Task: estimate the EAM (force field) result for WTiTa (space group #74).
Answer: VRH shear modulus G 73.29 GPa, Hill-averaged Young's modulus 194.2 GPa, polycrystalline Poisson's ratio ν (Hill average) 0.325, longitudinal wave velocity of the polycrystalline aggregate 4.735 km s⁻¹, transverse acoustic velocity v_T in polycrystalline form 2.410 km s⁻¹ and elastic-constant Debye temperature T_D 306.2 K

Task: estimate the PET-OMAD-S (machine-learned potential) result for PbCuSr (space group #194) (remark: doubtful: it relaxed to a cell whose proportions differ from the given one's by over 8%).
Answer: VRH shear modulus G 10.27 GPa, Hill-averaged Young's modulus 28.06 GPa, c11 67.55 GPa, c12 56.28 GPa, c13 28.95 GPa and c33 26.86 GPa

Task: estimate the PET-OMat-S (machine-learned potential) result for Ga3Ni2Sr (space group #191).
Answer: VRH shear modulus G 41.55 GPa, Hill-averaged Young's modulus 106.5 GPa, c11 120.9 GPa, c12 43.93 GPa, c13 66.61 GPa and c33 151.5 GPa

Task: estimate the MACE-MPA-0 (machine-learned potential) result for Li2K3I5 (space group #44).
Answer: VRH shear modulus G 4.69 GPa, Hill-averaged Young's modulus 12.34 GPa, polycrystalline Poisson's ratio ν (Hill average) 0.314, longitudinal wave velocity of the polycrystalline aggregate 2.372 km s⁻¹, transverse acoustic velocity v_T in polycrystalline form 1.234 km s⁻¹ and elastic-constant Debye temperature T_D 119.0 K

Q: What does PET-OMAD-S (machine-learned potential) give for GaCu2Sr2Ge3 (space group #38)?
A: The VRH shear modulus G is 33.46 GPa, the Hill-averaged Young's modulus is 84.62 GPa, the polycrystalline Poisson's ratio ν (Hill average) is 0.265, the longitudinal wave velocity of the polycrystalline aggregate is 4.155 km s⁻¹, the transverse acoustic velocity v_T in polycrystalline form is 2.351 km s⁻¹ and the elastic-constant Debye temperature T_D is 285.7 K.

Q: What does PBEsol give for niobium diboride (space group #194) (on the lattice of WB2) (remark: doubtful)?
A: The VRH shear modulus G is 258.5 GPa, the Hill-averaged Young's modulus is 628.3 GPa, the c11 is 638.3 GPa, the c12 is 164.5 GPa, the polycrystalline Poisson's ratio ν (Hill average) is 0.215 and the longitudinal wave velocity of the polycrystalline aggregate is 10.09 km s⁻¹.
Experiment gives unstrained NbB2 (ε, AlB2 type, P6/mmm) a Young's modulus of 637 GPa.

Q: What does PET-MAD-S 1.6 (machine-learned potential) give for Ta7W3 (space group #12)?
A: The VRH shear modulus G is 46.15 GPa, the Hill-averaged Young's modulus is 126.5 GPa, the polycrystalline Poisson's ratio ν (Hill average) is 0.370, the longitudinal wave velocity of the polycrystalline aggregate is 3.586 km s⁻¹, the transverse acoustic velocity v_T in polycrystalline form is 1.627 km s⁻¹ and the elastic-constant Debye temperature T_D is 211.1 K.

Q: What does MACE-MPA-0 (machine-learned potential) give for CoMnCr4Se8 (space group F-43m) (remark: not the ground state)?
A: The VRH shear modulus G is 22.72 GPa, the Hill-averaged Young's modulus is 61.02 GPa, the c11 is 89.24 GPa, the c12 is 52.33 GPa, the c44 is 26.11 GPa and the polycrystalline Poisson's ratio ν (Hill average) is 0.343.